{"formula": "LiVO2", "sg": "No. 141", "xc": "harmonic phonons (r2SCAN+U, with PBE+U's Born charges)", "r2SCAN+U top-to-bottom frequency ratio of the first phonon gap (1 if gapless)": 1, "vibrational zero-point energy at the r2SCAN+U level [meV/atom]": 72.4, "r2SCAN+U vibrational entropy S_vib at 298 K [J/(mol K)]": 60.4, "harmonic lattice specific heat at T = 298 K at the r²SCAN+U level [J/(mol K)]": 74.0}
{"formula": "CaNiF6", "sg": "No. 148", "xc": "r2SCAN+U, harmonic", "r2SCAN+U top-to-bottom frequency ratio of the first phonon gap (1 if gapless)": 1.06, "vibrational zero-point energy at the r2SCAN+U level [meV/atom]": 59.7, "r2SCAN+U vibrational entropy S_vib at 298 K [J/(mol K)]": 181.6}
{"formula": "Ba2VWO6", "sg": "Fm-3m", "case": "element: V", "xc": "harmonic phonons (r2SCAN+U, with PBE+U's Born charges)", "r2SCAN+U top-to-bottom frequency ratio of the first phonon gap (1 if gapless)": 1.19, "vibrational zero-point energy at the r2SCAN+U level [meV/atom]": 59.5, "r2SCAN+U vibrational entropy S_vib at 298 K [J/(mol K)]": 219, "harmonic lattice specific heat at T = 298 K at the r²SCAN+U level [J/(mol K)]": 199, "mean vanadium vibration frequency ⟨ω⟩ at the r²SCAN+U level [cm^-1]": 262, "RMS displacement of V along one axis at 298 K (r2SCAN+U) [Å]": 0.058}
{"formula": "Li7Mn2O6F3", "sg": "No. 162", "xc": "harmonic phonons (r2SCAN+U, with PBEsol+U's Born charges)", "r2SCAN+U top-to-bottom frequency ratio of the first phonon gap (1 if gapless)": 1, "vibrational zero-point energy at the r2SCAN+U level [meV/atom]": 72.5, "r2SCAN+U vibrational entropy S_vib at 298 K [J/(mol K)]": 263, "harmonic lattice specific heat at T = 298 K at the r²SCAN+U level [J/(mol K)]": 333}
{"formula": "Li4MnOF4", "sg": "No. 139", "xc": "harmonic phonons (r2SCAN+U, with PBEsol+U's Born charges)", "r2SCAN+U top-to-bottom frequency ratio of the first phonon gap (1 if gapless)": 1, "vibrational zero-point energy at the r2SCAN+U level [meV/atom]": 54.8, "r2SCAN+U vibrational entropy S_vib at 298 K [J/(mol K)]": 210, "harmonic lattice specific heat at T = 298 K at the r²SCAN+U level [J/(mol K)]": 208}
{"formula": "Ni3MnO4", "sg": "No. 65", "xc": "harmonic phonons (r2SCAN+U, with PBE+U's Born charges)", "r2SCAN+U top-to-bottom frequency ratio of the first phonon gap (1 if gapless)": 1, "vibrational zero-point energy at the r2SCAN+U level [meV/atom]": 57.6, "r2SCAN+U vibrational entropy S_vib at 298 K [J/(mol K)]": 156.8, "harmonic lattice specific heat at T = 298 K at the r²SCAN+U level [J/(mol K)]": 164.0}
{"formula": "goethite (FeO(OH))", "sg": "No. 62", "xc": "harmonic phonons (r2SCAN+U, with PBEsol+U's Born charges)", "r2SCAN+U top-to-bottom frequency ratio of the first phonon gap (1 if gapless)": 1.23, "vibrational zero-point energy at the r2SCAN+U level [meV/atom]": 130.1, "r2SCAN+U vibrational entropy S_vib at 298 K [J/(mol K)]": 53.2, "harmonic lattice specific heat at T = 298 K at the r²SCAN+U level [J/(mol K)]": 62.0, "expt.": "standard entropy 60.5 J/(mol K) (goethite (α), 298 K), heat capacity 74.32 J/(mol K) (goethite)"}
{"formula": "Cd2V2O7", "sg": "No. 162", "xc": "r2SCAN+U, harmonic", "r2SCAN+U top-to-bottom frequency ratio of the first phonon gap (1 if gapless)": 1.09, "vibrational zero-point energy at the r2SCAN+U level [meV/atom]": 67.8, "r2SCAN+U vibrational entropy S_vib at 298 K [J/(mol K)]": 243}
{"formula": "Li3UO4", "sg": "No. 139", "xc": "harmonic phonons (r2SCAN+U, with PBE+U's Born charges)", "r2SCAN+U top-to-bottom frequency ratio of the first phonon gap (1 if gapless)": 1.08, "vibrational zero-point energy at the r2SCAN+U level [meV/atom]": 58.6, "r2SCAN+U vibrational entropy S_vib at 298 K [J/(mol K)]": 168.0, "harmonic lattice specific heat at T = 298 K at the r²SCAN+U level [J/(mol K)]": 161.6}
{"formula": "CeMgF6", "sg": "No. 148", "xc": "r2SCAN+U, harmonic", "r2SCAN+U top-to-bottom frequency ratio of the first phonon gap (1 if gapless)": 1.4, "vibrational zero-point energy at the r2SCAN+U level [meV/atom]": 47.4, "r2SCAN+U vibrational entropy S_vib at 298 K [J/(mol K)]": 217.6}
{"formula": "Rb2LiFeF6", "sg": "No. 225", "xc": "harmonic phonons (r2SCAN+U, with PBE+U's Born charges)", "r2SCAN+U top-to-bottom frequency ratio of the first phonon gap (1 if gapless)": 1.02, "vibrational zero-point energy at the r2SCAN+U level [meV/atom]": 42.7, "r2SCAN+U vibrational entropy S_vib at 298 K [J/(mol K)]": 279, "harmonic lattice specific heat at T = 298 K at the r²SCAN+U level [J/(mol K)]": 221}
{"formula": "Li3NiMoO5", "sg": "No. 2", "xc": "harmonic phonons (r2SCAN+U, with PBEsol+U's Born charges)", "r2SCAN+U top-to-bottom frequency ratio of the first phonon gap (1 if gapless)": 1, "vibrational zero-point energy at the r2SCAN+U level [meV/atom]": 66.8, "r2SCAN+U vibrational entropy S_vib at 298 K [J/(mol K)]": 173, "harmonic lattice specific heat at T = 298 K at the r²SCAN+U level [J/(mol K)]": 192}
{"formula": "Fe3O4", "sg": "I41/amd", "xc": "r2SCAN+U, harmonic", "r2SCAN+U top-to-bottom frequency ratio of the first phonon gap (1 if gapless)": 1.03, "vibrational zero-point energy at the r2SCAN+U level [meV/atom]": 63.5, "r2SCAN+U vibrational entropy S_vib at 298 K [J/(mol K)]": 131.6, "expt.": "Fe3O4 (magnetite, Fd-3m): standard entropy 146.4 J/(mol K) (298.15 K)"}